Calculated properties

formula	space group	system	experiment	theory	remark	result
InSiTe3	-	neutral V_In defect in a sheet, 30-atom cell	-	DFT-r2SCAN	doubtful: the moment doesn't fit the electron count, so bands are partly filled on this k-mesh	calculated widest DOS gap near the Fermi level E_F 0.892 eV; calculated ε(lowest unoccupied) − ε(highest occupied) 0.000 eV
benitoite-type BaSi4O9	-	Co_Si defect (6-fold site), 1 in 8	-	DFT-HSE06	-	calculated widest DOS gap near the Fermi level E_F 2.645 eV; calculated ε(lowest unoccupied) − ε(highest occupied) 1.775 eV; total magnetic moment per cell 5 Bohr magnetons; maximum local spin moment 3.526 Bohr magnetons
K4Hf5O12	P-3m1, #164	-	-	Hartree-Fock	-	calculated widest DOS gap near the Fermi level E_F 12.13 eV; calculated ε(lowest unoccupied) − ε(highest occupied) 12.13 eV
La2Zr2O7 pyrochlore	-	Lu_La defect, 1 in 8	-	mTASK	-	calculated widest DOS gap near the Fermi level E_F 5.577 eV; calculated ε(lowest unoccupied) − ε(highest occupied) 5.577 eV
hexagonal Mg3BN3	-	Pt_Mg defect (3-fold site), 1 in 24	-	DFT-HSE06	-	calculated widest DOS gap near the Fermi level E_F 1.262 eV; calculated ε(lowest unoccupied) − ε(highest occupied) 0.000 eV
Mg2Cd3S4Te	R3m, #160	neutral V_Mg defect (next to 1 S and 3 Te), 40-atom cell	-	DFT-HSE06	doubtful	calculated widest DOS gap near the Fermi level E_F 0.995 eV; total magnetic moment per cell 0.500 Bohr magnetons; maximum local spin moment 0.126 Bohr magnetons
YVO4	Cmcm, #63	In_Y defect, 1 in 6	undoped YVO4 (I41/amd): optical gap 4.0 eV (approximate absorption edge)	HSEsol	-	calculated widest DOS gap near the Fermi level E_F 5.065 eV; calculated ε(lowest unoccupied) − ε(highest occupied) 5.065 eV
AsS2	P21	Te substituting for S (site 6 of 8), 3.12% Te	-	HSE06+D3(BJ)	-	calculated widest DOS gap near the Fermi level E_F 1.818 eV; calculated ε(lowest unoccupied) − ε(highest occupied) 1.818 eV